DFT results

Ga3AlAsP2Sb (Aem2) | PET-OMat-S (machine-learned potential) | unit-cell volume 754.6 Å³ | number of formula units Z 4
BiLi$_2$Na (Fm$\bar{3}$m, #225) | DFT (LDA) | conventional cell volume 315.9 Å³ | number of formula units Z 4
Si6H16O4P2 (P-1) | rVV10 | cell volume (28 atoms) 364.4 Å³
ilmenite-type LiAsO$_3$ | DFT-PBE | volume of the conventional unit cell (hexagonal axes, Z = 6) 300.0 Å³
Fe$_3$MnSb$_8$O$_{16}$ (C222, #21) | PBE+U | unit cell volume 943.0 Å³ | number of formula units Z 2
InN | RPBE | unit cell volume 65.38 Å³ | number of formula units Z 2
2H-BaNiO3 | DFT-HSE06 | cell volume V (Z = 2) 131.8 Å³
AlV2Re (Fm-3m) | PET-OMAD-S (machine-learned potential) | volume of the conventional unit cell (16 atoms) 217.3 Å³ | volume per atom 13.58 Å³
RbCdAs (P4/nmm) | DFT-PBE | unit cell volume (Z = 2) 183.6 Å³
RbLi2Br3 (Immm) | DFT-r2SCAN | volume of the conventional unit cell 331.7 Å³ | number of formula units Z 2
Al$_2$GaN$_2$As (I$\bar{4}$m2, #119) | DFT-PBEsol | cell volume (12 atoms) 169.5 Å³ | volume per atom 14.13 Å³
CaUO4 (R-3m) | DFT-PBEsol | conventional cell volume (hexagonal axes) 225.0 Å³ | number of formula units Z 3
TiZnN$_2$ (I$\bar{4}$2d, #122) | DFT-PBEsol | unit-cell volume (16 atoms) 188.7 Å³
V$_2$TiHfO$_8$ (Pm, #6) | PET-OMat-S (machine-learned potential) | unit-cell volume 212.4 Å³ | number of formula units Z 1
AlWNb$_6$ (Pm$\bar{3}$, #200) | DFT-PBEsol | unit cell volume (8 atoms) 136.9 Å³
Hf$_3$Si$_3$As$_8$ (Imm2, #44) | DFT-r2SCAN | unit cell volume 621.4 Å³ | number of atoms in the cell 28